Calculated properties

Within optB88-vdW, RhCo₂Ir₂Al₅ intermetallic [P4/mmm, tetragonal] is found to have a cell volume (Z = 1) of 128.5 Å³.
Within r2SCAN, BaHgPb intermetallic [P6₃mc, hexagonal] is found to have a cell volume of 205.4 Å³, a number of atoms in the cell of 6 and a volume per atom of 34.24 Å³.